Nb$_{4}$Bi$_{5}$AgO$_{18}$(010) (space group Cm, No. 8) was studied in HSE06, as a correction to r²SCAN+rVV10 (remark: from the mean of two faces 1.7 eV apart), where its HSE06 depth of the valence band maximum below the vacuum level equals 6.34 eV and its surface HSE06 electron affinity equals 2.89 eV.
HfMgO$_{3}$(0001) (space group R-3, No. 148) (against: TiO2) was studied in HSE06, as a correction to r²SCAN+rVV10 (remark: about 1.5 eV more on a face of like energy), where its HSE06 depth of the valence band maximum below the vacuum level equals 6.71 eV and its surface HSE06 electron affinity equals -0.03 eV.